Simulation summary

Calculations on Nd(0001) on a B13C2(0001) substrate with r2SCAN+rVV10 yield a work per unit area to separate the interface into two free surfaces of 4.22 J/m^2, a minimum distance across the interface d_min of 2.50 Å and a Φ(Nd) − Φ(B13C2) of -1.80 eV. Calculations on Rb2Se(111) on a Ca3BN3(110) substrate with r2SCAN+rVV10 yield a work per unit area to separate the interface into two free surfaces of 0.366 J/m^2, a minimum distance across the interface d_min of 2.90 Å and an interfacial dipole of -1.70 eV. With r2SCAN+rVV10, we obtain for Ag(111) on a Na2Te(111) substrate (remark: this method failed a lab check: work of separation) a work per unit area to separate the interface into two free surfaces of 0.531 J/m^2. Calculations on Cmce BaSiN2(010) on Cmcm Sr2Ta2O7(010) with r2SCAN+rVV10 yield a work per unit area to separate the interface into two free surfaces of 0.89 J/m^2, a minimum distance across the interface d_min of 2.83 Å and an interfacial dipole of -1.29 eV. With r2SCAN+rVV10, we obtain for Pt3Ge(101) on a BeO(0001)B substrate, fit 2 (remark: this method failed a lab check: work of separation) a work per unit area to separate the interface into two free surfaces of 1.43 J/m^2. With r2SCAN+rVV10, we obtain for F-43m BP(110) on R-3m TlBiTe2(10-14) a work per unit area to separate the interface into two free surfaces of 0.87 J/m^2, a minimum distance across the interface d_min of 2.32 Å and an interfacial dipole of 1.63 eV. With r2SCAN+rVV10, we obtain for PbS(110) on a cubic CdS(110) substrate, fit 2 a work per unit area to separate the interface into two free surfaces of 0.900 J/m^2, a minimum distance across the interface d_min of 2.57 Å and an interfacial dipole of -0.706 eV. With r2SCAN+rVV10, we obtain for Ca2AsI(0001) on a CaMg2As2(0001) substrate a work per unit area to separate the interface into two free surfaces of 0.22 J/m^2, a minimum distance across the interface d_min of 3.04 Å and an interfacial dipole of -0.59 eV. With r2SCAN+rVV10, we obtain for I4/m Ta4N5(001) on P2/c GdTaO4(11-1) (remark: this method failed a lab check: work of separation) a work per unit area to separate the interface into two free surfaces of 1.61 J/m^2. With r2SCAN+rVV10, we obtain for NbP(001) on a Fe(110) substrate a work per unit area to separate the interface into two free surfaces of 4.38 J/m^2. Calculations on P-6m2 LiPd(10-11) on P-3m1 Rb2PtC2(10-10) with r2SCAN+rVV10 (remark: this method failed a lab check: work of separation) yield a work per unit area to separate the interface into two free surfaces of 0.657 J/m^2. Calculations on Sb(0001) on ThO2(111) (fluorite structure) with r2SCAN+rVV10 (remark: this method failed a lab check: a work of adhesion's change between two substrates) yield a reversible work per unit area to separate the interface into two free surfaces of 0.34 J/m^2 and a metal–substrate work of adhesion W_a (not exceeding 2σ_metal) of 0.34 J/m^2. Calculations on P63/mmc WSe2(0001) on Pnma SrGd2O4(100) with r2SCAN+rVV10 yield a work per unit area to separate the interface into two free surfaces of 0.38 J/m^2, a minimum distance across the interface d_min of 3.23 Å and an interfacial dipole of 0.45 eV. Calculations on Ge2ON2(110) on a cubic ZnS(110) substrate with r2SCAN+rVV10 yield a work per unit area to separate the interface into two free surfaces of 0.76 J/m^2, a minimum distance across the interface d_min of 1.95 Å and an interfacial dipole of 0.70 eV. Calculations on R-3m Y2C(0001) on P6/mmm LaZn5(0001) with r2SCAN+rVV10 yield a work per unit area to separate the interface into two free surfaces of 2.65 J/m^2, a minimum distance across the interface d_min of 2.89 Å and a Φ(Y2C) − Φ(LaZn5) of -0.71 eV. With r2SCAN+rVV10, we obtain for B-terminated TiB2(0001) (aluminium diboride type) with an Au(111) overlayer a reversible work per unit area to separate the interface into two free surfaces of 3.00 J/m^2, a Young contact angle θ_Y of 0 deg and an interfacial distance of 2.09 Å. Calculations on Fe(110) on a MgF2(100) substrate with r2SCAN+rVV10 (remark: this method failed a lab check: work of separation) yield a work per unit area to separate the interface into two free surfaces of 0.605 J/m^2. Calculations on Al(111) on Mg-ended KMgF3(001) (cubic perovskite structure) with r2SCAN+rVV10 (remark: this method failed a lab check: a work of adhesion's change between two substrates) yield a reversible work per unit area to separate the interface into two free surfaces of 0.360 J/m^2, a metal–substrate work of adhesion W_a (not exceeding 2σ_metal) of 0.363 J/m^2 and a Young contact angle θ_Y of 130 deg. Calculations on GaGeTe(0001) on a HfS3(001) substrate with r2SCAN+rVV10 yield a work per unit area to separate the interface into two free surfaces of 0.28 J/m^2, a minimum distance across the interface d_min of 3.77 Å and an interfacial dipole of -0.05 eV. With r2SCAN+rVV10, we obtain for Ta2Ni(101) on a CaH2(011) substrate (remark: this method failed a lab check: work of separation) a work per unit area to separate the interface into two free surfaces of 2.27 J/m^2. With r2SCAN+rVV10, we obtain for Ti-terminated Ti3SiC2(0001) (312 MAX type) with a Cu(001) overlayer a reversible work per unit area to separate the interface into two free surfaces of 4.23 J/m^2, a metal–substrate work of adhesion W_a (not exceeding 2σ_metal) of 4.04 J/m^2, a Young contact angle θ_Y of 0 deg and an interfacial distance of 2.13 Å. Calculations on TiN(001) on Hf-ended SrHfO3(010) (orthorhombic perovskite structure) with r2SCAN+rVV10 (remark: this method failed a lab check: a work of adhesion's change between two substrates) yield a reversible work per unit area to separate the interface into two free surfaces of 2.51 J/m^2 and a metal–substrate work of adhesion W_a (not exceeding 2σ_metal) of 2.51 J/m^2. Calculations on ZrSi2(010) on a BaF2(111) substrate with r2SCAN+rVV10 (remark: this method failed a lab check: work of separation) yield a work per unit area to separate the interface into two free surfaces of 0.97 J/m^2. With r2SCAN+rVV10, we obtain for Sn(101) on a Ti5Si3(10-10) substrate a work per unit area to separate the interface into two free surfaces of 2.93 J/m^2, a minimum distance across the interface d_min of 2.66 Å and a Φ(Sn) − Φ(Ti5Si3) of 0.660 eV. Calculations on CaO(100) on a GaSb(110) substrate with r2SCAN+rVV10 yield a work per unit area to separate the interface into two free surfaces of 0.384 J/m^2, a minimum distance across the interface d_min of 1.95 Å and an interfacial dipole of -2.21 eV. Calculations on Ir2Si(001) on a BAs(110) substrate with r2SCAN+rVV10 (remark: this method failed a lab check: work of separation) yield a work per unit area to separate the interface into two free surfaces of 2.70 J/m^2. With r2SCAN+rVV10, we obtain for Ti5Si3(0001) on a MgGeO3(11-1) substrate (remark: this method failed a lab check: work of separation) a work per unit area to separate the interface into two free surfaces of 3.17 J/m^2. Calculations on WS2(0001) on a SrCu2O2(100) substrate with r2SCAN+rVV10 yield a work per unit area to separate the interface into two free surfaces of 0.614 J/m^2, a minimum distance across the interface d_min of 2.22 Å and an interfacial dipole of 0.393 eV. Calculations on P63/mmc NbSe2(0001) on I4/mcm CsN3(112) with r2SCAN+rVV10 (remark: this method failed a lab check: work of separation) yield a work per unit area to separate the interface into two free surfaces of 0.277 J/m^2. With r2SCAN+rVV10, we obtain for Fm-3m Al(111) on C2/c Cu6Sn5(100), fit 4 a work per unit area to separate the interface into two free surfaces of 1.59 J/m^2, a minimum distance across the interface d_min of 2.44 Å and a Φ(Al) − Φ(Cu6Sn5) of -0.487 eV. With r2SCAN+rVV10, we obtain for TaN(10−10) (tungsten carbide structure) with a Rh(001) overlayer (remark: this method failed its lab check) a reversible work per unit area to separate the interface into two free surfaces of 3.29 J/m^2, a metal–substrate work of adhesion W_a (not exceeding 2σ_metal) of 3.29 J/m^2 and a Young contact angle θ_Y of 86 deg. With r2SCAN+rVV10, we obtain for YGa2(10-11) on an AlN(10-10) substrate (remark: this method failed a lab check: work of separation) a work per unit area to separate the interface into two free surfaces of 1.69 J/m^2.